crystal, symmetry, case, method, remark, result
Sr2MgRhZn6, R-3m, -, DFT-r2SCAN, -, formation energy from the elements -0.25 eV per atom
YMg4Au2, P42/mnm, -, DFT-r2SCAN, -, C_abs/V of a small sphere in water (400–700 nm) 21 μm²/μm³; C_abs/V of a small sphere in water (700–1350 nm) 3.5 μm²/μm³
C26H40P2, P-1, -, r²SCAN+rVV10, -, effective hole mass 4° away from the [1−10] direction 4.8 mₑ; hole mass 11° off the ab-plane normal 14 mₑ
BaTi8O16, C2/c, -, r²SCAN+U, -, 5p-projected electron count per Ba site in the occupied bands 5.9; centre of gravity of the occupied Ba 5p states with respect to the top of the valence band -13.46 eV; 3d-projected electron count per Ti site in the occupied bands 1.9; centre of gravity of the occupied Ti 3d states with respect to the top of the valence band -5.47 eV; 2p-projected electron count per O site in the occupied bands 4.9; centre of gravity of the occupied O 2p states with respect to the top of the valence band -4.99 eV
Cs2PdH2, I4/mmm, -, DFT (LDA), -, electron effective mass 0.33 mₑ
Sr2LuRuO6 double perovskite, -, -, r²SCAN shifted to the HSE06 gap, -, "calculated blueshift of the absorption onset from the bandgap 0.54 eV; direct absorption edge (α = 10 μm⁻¹) 3.03 eV; absorption coefficient at 589 nm from direct transitions 0.00 per μm; ideal solar cell efficiency η (thickness L = 0.5 μm, direct absorption) 6.3 %"
InAl2BP4, R3m, "Ga_Al (site 1 of 2), 1 in 8", r²SCAN+rVV10, -, substitution energy E_sub 0.46 eV
Ti8W2Ir, C2/m, -, DFT-PBEsol, -, bulk modulus B0 162 GPa
KNiUS3, Cmcm, -, DFT-r2SCAN, -, calculated Eg^SOC 0.00 eV
Ca5Pb4Al, P4/mmm, at 1 GPa, DFT (LDA), -, calculated band-gap energy 0.00 eV
CaAg2HgCl6, R3, -, r²SCAN+rVV10, -, calculated band-gap energy 1.86 eV
Ba2SrO3, Immm, -, DFT-r2SCAN, -, frequency of the strongest IR mode 139 cm-1; maximum IR mode intensity 1001 km/mol; total IR intensity 4287 km/mol; highest LO frequency of the IR-active modes 433 cm-1
AuIn2AsTe2, I-4m2, -, DFT-PBEsol, without LO-TO splitting, highest-frequency Γ mode without LO–TO splitting 203 cm-1
TaIr2Cu, I4/mmm, -, PET-OMat-S (machine-learned potential), without LO-TO splitting, highest-frequency Γ mode without LO–TO splitting 195 cm-1
half-Heusler ErNiSb, F-43m, -, r²SCAN + spin-orbit coupling, "The undoped crystal's own electrons and holes change the coefficient by 10 μV/K or more up to 10¹⁹ per cm³ at 600 K and up to 10²⁰ at 900 K, and the second set's often at heavier doping and lower temperature too. Those values hang on the gap, and on giving electrons and holes the same relaxation time. In the DFT code and without spin-orbit coupling, HSE06 gives these bands a gap of 0.42 eV", undoped electrical conductivity over relaxation time at 300 K 0.0038 ×10¹⁸ per Ω m s; undoped electrical conductivity over relaxation time at 600 K 0.39 ×10¹⁸ per Ω m s; undoped electrical conductivity over relaxation time at 900 K 2.3 ×10¹⁸ per Ω m s
CrPSeS3, C2/m, at 300 K, r²SCAN+rVV10, -, 100 × F_cubic/F_harmonic at classical thermal displacements 16; four-phonon scattering as a percentage of all scattering of heat-carrying phonons 6; tunnelling contribution as a percentage of thermal conductivity 1